r2SCAN+rVV10 with HSE06 band edges run on orthorhombic BaYCuTe3 (Cmcm) finished: p type limit above valence band = -0.37 eV, n type limit below conduction band = 0.32 eV